DFT results

r²SCAN+rVV10 shifted to the HSE06 gap run on C12H12Cl4CuN2 (space group P-1, triclinic) finished: zero-frequency electronic refractive index = 1.92, electronic contribution to the dielectric constant = 3.70, refractive index at a wavelength of 589 nm = 2.05, long-wavelength birefringence = 0.561, birefringence at 589 nm = 0.732, optical absorption edge at 1 μm⁻¹ (direct transitions only) = 2.42 eV
r²SCAN+rVV10 run on Sc3InN(110)/YBO3(100) interface finished: closest atomic contact across the interface = 2.02 Å, interface dipole = 0.71 eV
DD-RSH-CAM run on zinc-blende indium(III) phosphide (space group F-43m, cubic), substitutional Sr impurity at the In site finished: full width at half maximum of the emission band at 300 K for electron capture at charge 0 = 0.30 eV
MACE-MPA-0 (machine-learned potential) run on LiLaAg2P2 (space group P-3m1, trigonal) finished: min. optical phonon freq. at Γ (imag. as negative) = 69.16 cm^-1